Calculated properties

EuPdTl2 (space group Cmcm) by DFT (r2SCAN) → unscreened Drude plasma energy 4.21 eV, lowest principal unscreened plasma frequency 4.10 eV, lowest plasmon energy 10.53 eV, negative of the ratio of the real to the imaginary part of the permittivity at 633 nm 0.15, absorptance averaged over the solar spectrum in the opaque limit 37 %, visible light transmission (VLT) through a 10 nm film 25 %